First-principles data

Calculations on Co2 Ir5 Rh4 (C2/m, no. 12) with DFT-r2SCAN yield a N(E<sub>F</sub>) of 1.06 per eV per atom.

With r2SCAN + spin-orbit coupling, we obtain for holes in Ca2 O5 Te1 (C2/c, no. 15) a peak relaxation-time-normalized power factor at room temperature of 8.4 ×10¹⁰ W/(m K² s), a peak relaxation-time-normalized power factor at 600 K of 23 ×10¹⁰ W/(m K² s) and a peak relaxation-time-normalized power factor at 900 K of 33 ×10¹⁰ W/(m K² s).

With r2SCAN with HSE06 band edges, we obtain for lithium replacing strontium in Ruddlesden-Popper Sr<sub>2</sub>HfO<sub>4</sub> (remark: The perfect crystal gains by a distortion that a defect or a carrier set off in another calculation, so it is probably unstable at 0 K, and these numbers are for the undistorted form) a (1−/0) CTL above the VBM of 1.15 eV and a (1−/0) CTL below the CBM of 4.12 eV.

Calculations on Al1 Cr5 (C2/m, no. 12) with DFT-HSE06 yield a bulk modulus B of 245 GPa.

Calculations on MnC6N2H4Br2 (P2_1) with r2SCAN+rVV10 shifted to the HSE06 gap yield a long-wavelength refractive index of 1.83, a high-frequency dielectric constant ε<sub>∞</sub> of 3.35, a refractive index at 589 nm of 1.89, a long-wavelength refractive-index anisotropy of 0.268, a birefringence at 589 nm of 0.309 and a photon energy hν at the 1 per micron onset of direct absorption of 2.76 eV.

Calculations on Ge1 Si1 W1 (I4mm, no. 107) with DFT (LDA) yield a bulk modulus B of 220 GPa.

With r2SCAN + spin-orbit coupling, we obtain for holes in BiMg2O2(AsO4) (Cmcm) a Seebeck coefficient at 900 K and a carrier concentration of 1e+18 cm⁻³ of 842 μV/K, a Seebeck coefficient at 900 K and a carrier concentration of 1e+19 cm⁻³ of 644 μV/K, a Seebeck coefficient at 900 K and a carrier concentration of 1e+20 cm⁻³ of 445 μV/K and a Seebeck coefficient at 900 K and a carrier concentration of 1e+21 cm⁻³ of 249 μV/K.

Calculations on Cl1 Ga1 S1 (R3m, no. 160) (at the lattice parameters of AlSCl) with rev-vdW-DF2 yield a VRH shear modulus G of 16.70 GPa, an aggregate Young's modulus Y (VRH) of 42.27 GPa, a C<sub>11</sub> of 92.91 GPa, a C<sub>12</sub> of 26.05 GPa and a C<sub>13</sub> of 8.75 GPa.